First-principles data

formula, space group, case, theory, remark, result, measured
Zn2Si2SbAs3, C2, "C on As's site, site 2b at 0 0.76 0.5", DD-RSH-CAM, -, trap level Et − Ev (−/0) 0.02 eV; trap depth Ec − Et (−/0) 1.38 eV, -
La3O3(PO4), C2/m, -, r2SCAN+SOC, -, valence-band spin splitting Δv 0.00 meV; coefficient α of the SOC-induced valence-band spin splitting 0.00 eV Å; spin-splitting energy ΔE (CB) 0.00 meV; spin-splitting coefficient α for conduction electrons 0.00 eV Å, -
FeNi4 intermetallic, I4/m, -, r²SCAN, -, max. atomic moment 3.09 μB; spontaneous magnetization 1.26 T; abs((N_↑ − N_↓)/(N_↑ + N_↓)) at EF 72 %; FM stabilisation energy against the most favourable competing order 70 meV per magnetic atom, "Ni0.8Fe0.2 (alloy, Fm-3m): saturation magnetisation 1 T (Brillouin light scattering)"
KFeO2, R3, (11-23) surface, r²SCAN, may be polar, surface energy 0.7 J/m2, -
R-3m RbTbS2(0001) on R3m Sb2TeSe2(0001), -, -, r2SCAN+rVV10, -, work of separation W_sep 0.247 J/m2; smallest cross-interface atomic separation 3.87 Å; interface dipole Δ -1.77 eV, -
Cs2Li2SrBr6, C2/m, -, r2SCAN+rVV10, -, convex hull distance ΔE_hull 63 meV per atom; cohesive energy 3.41 eV per atom; D_calc 3.50 g/cm³, -
Mg4InGa2, R-3m, -, r²SCAN, -, unscreened Drude plasma frequency ħω_p 5.38 eV; lowest principal unscreened plasma frequency 5.27 eV; energy of the lowest-lying plasmon 12.03 eV; −ε′/ε″ (633 nm) 0.83; percentage of solar radiation absorbed by an opaque slab 25 %; T_vis of a 10 nm film 11 %, -
rubidium actinium fluoride (RbAcF4), P4/mmm, -, r²SCAN, -, valence-band separation Ev1 − Ev2 0.10 eV, -